Simulation summary

| compound | symmetry | method | net moment [μB/formula unit] |
|---|---|---|---|
| Na₃CdBiO | Cmcm | r2SCAN+rVV10 | 0.00 |
| LaPtP | P-6m2 | DFT-r2SCAN | 0.00 |